Simulation summary

Compound, Symmetry, Method, Result
Th3Sb, No. 82, r²SCAN, unit cell volume 1025 Å³; number of formula units Z 8
LiCu2F4, No. 11, r²SCAN, unit cell volume 155.5 Å³; number of atoms in the cell 14; volume per atom 11.11 Å³
Pb4S3Se, No. 25, r²SCAN+rVV10, unit cell volume (8 atoms) 212.9 Å³
Al2InGaO6, No. 164, GGA-PBEsol, cell volume 102.6 Å³; number of atoms in the cell 10; volume per atom 10.26 Å³
In2Sc3N5, No. 12, HSE, unit cell volume 235.7 Å³; number of atoms in the cell 20; volume per atom 11.79 Å³
omega-WB2, -, GGA-PBEsol, volume of the conventional unit cell 108.7 Å³; number of formula units Z 4
InAl2N3, No. 156, r²SCAN, unit cell volume (12 atoms) 144.6 Å³; volume per atom 12.05 Å³
Hf2AsP, No. 160, r²SCAN, "cell volume V (hexagonal axes, 12 atoms) 225.0 Å³"